First-principles data

compound & symmetry & case & method & remark & result \\
\hline
NaSr$_4$SiS$_4$ & P$\bar{4}$2m, No. 111 & - & hybrid DFT (HSE06) & - & theoretical bandgap 0.72 eV \\
CsGaS$_2$-mC16 & - & - & r2SCAN+rVV10 & - & mean atoms-in-molecules (AIM) charge on Cs 0.84 e; mean atoms-in-molecules (AIM) charge on Ga 1.29 e; mean atoms-in-molecules (AIM) charge on S -1.06 e \\
Ni$_4$In$_3$ & I4/mmm, No. 139 & - & MACE-MPA-0 (machine-learned potential) & doubtful: it relaxed to a cell whose proportions differ from the given one's by over 8% & formation energy per atom 0.02 eV atom⁻¹ \\
C8H22CeCl3O3 & P-1 & - & r2SCAN+rVV10 & - & stiffness matrix element C$_{45}$ -0.4 GPa; stiffness matrix element C$_{46}$ -1.0 GPa; stiffness matrix element C$_{56}$ 0.9 GPa \\
MnPdTe2 & R3m & - & r2SCAN+rVV10 & - & bare intraband plasma frequency ħω_p 3.47 eV; minimum unscreened plasma energy over polarizations 2.38 eV; lowest-energy plasmon 15.42 eV; solar absorptance of an opaque sample 54 %; VLT (10 nm film) 54 %; spectral width of the hyperbolic regime 0.00 eV \\
Ba$_2$ScSbO$_6$ & Fm$\bar{3}$m, No. 225 & $\mathrm{F_{O}}$, in the growth environment that most promotes this defect & r2SCAN with HSE06 band edges & - & defect formation energy at the valence band maximum (q = +1) -2.01 eV; defect formation energy at the valence band maximum (q = 0) 2.15 eV; defect formation energy at the valence band maximum (q = -1) 5.91 eV \\
Ba$_4$ZrSe$_6$ & R$\bar{3}$c, No. 167 & for T = 300 K & r2SCAN+rVV10 & - & cutoff frequency for 50% of the phonon heat transport in 100 nm grains 41 1/cm; cutoff frequency for 90% of the phonon heat transport in 100 nm grains 126 1/cm \\
GaAl$_7$Sb$_8$ & P1, No. 1 & - & mBJ & - & theoretical largest spacing between adjacent energy levels near the Fermi level 1.552 eV; theoretical gap between the highest occupied and lowest unoccupied levels 1.552 eV \\
Y$_3$Pt$_2$Sn$_3$ & Cmcm, No. 63 & - & DFT (r2SCAN) & - & compression modulus 100 GPa \\
geikielite (MgTiO3) & R-3 & interstitial Ti & r2SCAN with HSE06 band edges & further charges may be stable & number of unpaired electrons (q = +4) 0.00; number of unpaired electrons (q = +3) 1; number of unpaired electrons (q = +2) 0.00; number of unpaired electrons (q = +1) 1; number of unpaired electrons (q = 0) 2 \\
BaCo$_2$(P$_2$O$_7$)$_2$ & P$\bar{1}$, No. 2 & $\mathrm{V_{O}}$ (q = 0), 2i, frac. coords. 0.44 0.02 0.22, μ_O at the O-rich limit & r2SCAN+U & - & variation of the total magnetic moment 0.0 Bohr magnetons \\
SrAs2O6 & P-31m & C on O's site & r2SCAN with HSE06 band edges & further charges may be stable & E(4+/3+) - E$_{VBM}$ 1.24 eV; E$_{CBM}$ - E(4+/3+) 4.36 eV; E(3+/2+) - E$_{VBM}$ 1.56 eV; E$_{CBM}$ - E(3+/2+) 4.03 eV; E(2+/1+) - E$_{VBM}$ 2.59 eV; E$_{CBM}$ - E(2+/1+) 3.00 eV \\
Rb$_2$KNaCu$_2$As$_2$ & Pm, No. 6 & - & hybrid DFT (HSE06) & - & cell parameter a 6.326 Å; length of lattice vector b 5.819 Å; c lattice constant 6.445 Å; density 3.674 g/cm³; average nearest-neighbor distance ⟨d$_{NN}$⟩ 2.844 Å; conventional unit-cell parameter β 103.7 degrees \\
MgZr2Zn & P4mm & - & HSEsol+SOC & - & DOS within ~0.2 eV of E$_F$ 0.611 states/eV per atom; mean Fermi speed 4.125 10⁵ m/s \\
β-Al0.75In0.25GaO3/β-AlIn0.5Ga0.5O3 on β-Al0.75In0.25GaO3(001) & - & - & a dielectric-dependent hybrid with spin–orbit coupling & - & conduction-band offset (β-AlIn$_{0.5}$Ga$_{0.5}$O$_3$ minus β-Al$_{0.75}$In$_{0.25}$GaO$_3$) -0.270 eV; theoretical energy gap of β-Al$_{0.75}$In$_{0.25}$GaO$_3$ 5.496 eV; theoretical energy gap of β-AlIn$_{0.5}$Ga$_{0.5}$O$_3$ 5.142 eV \\
HfPdPt6 & P4/mmm & - & DFT (r2SCAN) & - & shortest Hf–Pt bond length 2.80 Å; shortest Pd–Pt bond length 2.80 Å; d$_{NN}$(Pt–Pt) 2.80 Å \\